- Hf2 O6 Pd1 (space group P321, #150): r²SCAN E_form -2.6 eV/atom
- La3SeS2 (space group P-3m1): r²SCAN+SOC E_form -2.4 eV/atom
- K2ThRe2N6 (space group C2/m): r²SCAN E_form -0.7 eV/atom
- Au1 Ga1 Ta2 (space group Cmm2, #35): rSCAN E_form -0.1 eV/atom
- Ba1 Ca1 O4 Sr2 (space group P4/mmm, #123): GGA-PBEsol E_form -2.7 eV/atom
- Ga1 S4 Y5 (space group I4/m, #87): r²SCAN E_form -2.0 eV/atom
- CsNd2Ag3Te5 (space group Cmcm): r²SCAN+rVV10 E_form -1.1 eV/atom
- Pt1 Sr2 Zn1 (space group Amm2, #38): r²SCAN E_form -0.6 eV/atom
- ZnBeGeSiN4 (space group I-4): r²SCAN E_form -0.8 eV/atom
- Ca2 Cu3 O10 Ra2 Tl2 (space group Imm2, #44): r²SCAN E_form -1.7 eV/atom
- Mg1 Si3 (space group P2₁/m, #11): r²SCAN E_form 0.0 eV/atom
- CaNiZn (space group P-62m): r²SCAN E_form -0.2 eV/atom
- Ba3 O4 Zn1 (space group Cmmm, #65): LDA E_form -2.4 eV/atom
- CuZn2GaTe4 (space group I-4): r²SCAN E_form -0.5 eV/atom
- Ga1 Mg2 Rh4 Si1 (space group P4/mmm, #123): MACE-MPA-0 (machine-learned potential) E_form -0.7 eV/atom
- B2 Ge1 Ni5 O10 (space group Pmc2₁, #26): r²SCAN+U E_form -1.7 eV/atom
- Ge4 Ni2 Zr3 (space group C2/m, #12): r²SCAN E_form -0.7 eV/atom
- Cu8 K3 S4 Te2 (space group C2/m, #12): r²SCAN E_form -0.6 eV/atom
- Hg1 Po1 Se2 (space group C2/m, #12): rVV10 E_form -0.1 eV/atom
- C₁₂H₁₆NiO₂S₈ (space group P-1, #2): r²SCAN+rVV10 E_form -0.1 eV/atom
- NaMnO2 (space group P2/c): HSE06 (remark: doubtful: it includes the strain energy of another functional's geometry) E_form -1.9 eV/atom
- Fe2Sn (space group P-3m1): revTPSS (remark: doubtful: it includes the strain energy of another functional's geometry) E_form 0.1 eV/atom
- Ge1 Mg2 Ru2 Sn1 (space group P4mm, #99): r²SCAN E_form -0.3 eV/atom
- Ge1 Ni3 O6 (space group R-3, #148): r²SCAN+U E_form -1.3 eV/atom
- O6 Rb1 Sc1 Se2 (space group P6₃mc, #186): revPBE E_form -1.6 eV/atom
- Ir3 Ru3 W2 (space group P-3m1, #164): GGA-PBEsol E_form -0.3 eV/atom
- Al2 Co1 Cu2 Pt1 Zr2 (space group P-4m2, #115): HSE06 E_form -0.6 eV/atom
- As1 Ce1 H2 Ni1 (space group P6₃/mmc, #194): r²SCAN E_form -0.8 eV/atom
- silicon monoselenide (SiSe) (space group Pnma, #62): r²SCAN+rVV10 E_form 0.0 eV/atom
- MgRuTaO6 (space group P42nm): r²SCAN E_form -2.3 eV/atom
- Al1 La1 Pd1 (space group P-6m2, #187): RPA@r²SCAN E_form -0.7 eV/atom
- La3YCr4O16 (space group P1): r²SCAN+U E_form -2.8 eV/atom